We ran r2SCAN shifted to the HSE06 gap on RbSr₂IrO₅ (space group No. 71) and found that its refractive index at 589 nm (along a) is 0.45, its refractive index at 589 nm (along b) is 2.62 and its refractive index at 589 nm (along c) is 2.27.
When CsInS₂ (space group No. 140) is calculated with HSE06, the electron effective mass is 0.31 m_e.
When Mg₂NiPd (space group No. 225) is calculated with r2SCAN, the states at the Fermi level per eV per atom of its element (Ni 3d) is 0.59 and the states at the Fermi level per eV per atom of its element (Pd 4d) is 0.21.
When CaTaNb₂O₈ (space group No. 65) is calculated with r2SCAN, the magnetic moment is 0.08 μB/atom.
We ran r2SCAN+rVV10 on ordered In₀.₅Al₀.₅Sb (space group No. 160) and found that its nearest neighbours (Al–Sb) is 2.66 Å and its nearest neighbours (In–Sb) is 2.78 Å.
When a Zn-on-In substitution in PdAu₂In (space group No. 119) (1 in every 8 substituted) is calculated with r2SCAN, the substitution energy is 0.17 eV.
When MgPt2Co (space group C2/m) is calculated with MACE-MPA-0 (machine-learned potential), the highest zone-centre vibration of the computed cell is 336.5 cm⁻¹.
We ran HSE03 on a (100) film of Ca2Ni2Ge (about 9 Å thick (on the ordered crystal's own axes), with Sr for the outermost Ca) and found that its work function is 2.39 eV.